{"formula": "rhombohedral CaSn2N2", "sg": "#166", "case": "temperature: 600, bands: hse06, carriers: holes, doping: 19", "xc": "phonons at Γ and the response to a field (r²SCAN)", "static permittivity, as AMSET was given it": 15.7, "polar phonon's effective energy [meV]": 61}
{"formula": "KMgBO3", "sg": "P213", "xc": "phonons at Γ and the response to a field (r²SCAN)", "static permittivity, as AMSET was given it": 5.9, "polar phonon's effective energy [meV]": 50}